Computed values

r2SCAN+rVV10 with HSE06 band edges gives the cubic Ge(110)/cubic Ca3SnO(110) heterointerface a valence band step from the substrate to the film of -0.31 eV and a conduction band step from the substrate to the film of 0.12 eV.